Computed values

Ti4Co7Ge6 (Im-3m); r²SCAN; cell volume (34 atoms): 441.3 Å³
Ag2InGaO4 (P-3m1); r²SCAN; cell volume: 107.1 Å³; number of formula units Z: 1
fcc copper; LDA; cell volume (4 atoms): 43.47 Å³
ScAgCr2O8 (I-4m2); HSE; cell volume: 300.4 Å³; number of formula units Z: 2
SrNbO3 (P4/mbm); GGA-PBEsol; cell volume: 128.9 Å³; number of formula units Z: 2
La2TeSeHF (Imm2); r²SCAN; cell volume: 533.9 Å³; number of formula units Z: 4
wurtzite cadmium telluride; GGA-PBEsol; cell volume: 137.5 Å³; number of formula units Z: 2
LaRu12B6 (R-3m); r²SCAN+SOC; cell volume (hexagonal axes, Z = 3): 711.7 Å³
β-polonium; GGA-PBEsol; cell volume (hexagonal axes, 3 atoms): 107.3 Å³
Zn4Se3Te (I-42m); HSE; cell volume: 392.1 Å³; number of formula units Z: 2
LaNi2Si (R-3m); GGA-PBEsol; cell volume (hexagonal axes): 203.2 Å³; number of atoms in the cell: 12
MgGaBr3 (Pnma); r²SCAN+rVV10; cell volume: 545.8 Å³; number of atoms in the cell: 20; volume per atom: 27.29 Å³
SmThB4C4 (P4/m); r²SCAN; cell volume: 109.6 Å³; number of atoms in the cell: 10
RbNaO (P4/nmm); r²SCAN; cell volume: 106.6 Å³; number of formula units Z: 2
marcasite-type ruthenium diphosphide (Pnnm); r²SCAN+rVV10; cell volume: 86.94 Å³; number of formula units Z: 2
SrN6 (Fddd); SCAN+rVV10; cell volume: 813.5 Å³; number of atoms in the cell: 56
Mn4Co3Ni (I4/mmm); rVV10; cell volume (Z = 2): 191.9 Å³
Mg9Cr2Sb2Se7 (I4/mmm); r²SCAN+rVV10; cell volume: 827.6 Å³; number of formula units Z: 2
Y2TaMoCSi2 (Cm); r²SCAN; cell volume (14 atoms): 253.7 Å³
Cu2ZnSiTe2Se2 (P1); r²SCAN+rVV10; cell volume: 187.5 Å³; number of formula units Z: 1; volume per atom: 23.44 Å³
LiPt2Bi3 (Fmm2); GGA-PBE; cell volume (24 atoms): 554.9 Å³
1T-ZrS2 (P-3m1); r²SCAN+rVV10; cell volume: 68.55 Å³; number of formula units Z: 1
Ca3SbCl3 (Pm-3m); MACE-MPA-0 (machine-learned potential); cell volume: 216.2 Å³; number of formula units Z: 1
TaHfC2 (R3m); r²SCAN; cell volume (hexagonal axes): 144.4 Å³; number of formula units Z: 3
KMgAgTe2 (I-4m2); PET-OMAD-S+D3(BJ) (machine-learned potential); cell volume (10 atoms): 274.9 Å³
TiRhSn (P63/mmc); r²SCAN; cell volume: 100.5 Å³; number of atoms in the cell: 6; volume per atom: 16.75 Å³
Ti3AlO6 (R3); GGA-PBEsol; cell volume (hexagonal axes, Z = 3): 294.6 Å³
Y2Ag5Si2 (P4/mmm); HSE; cell volume: 176.8 Å³; number of formula units Z: 1
MgHgO2 (C2/c); GGA-PBEsol; cell volume: 207.8 Å³; number of formula units Z: 4
zincblende zinc selenide (F-43m); AFQMC; cell volume: 181.4 Å³; number of formula units Z: 4
VTaSi4 (C2/m); r²SCAN; cell volume: 163.2 Å³; number of atoms in the cell: 12
Pb3SeOI2 (Cm); GGA-PBEsol; cell volume (Z = 2): 441.7 Å³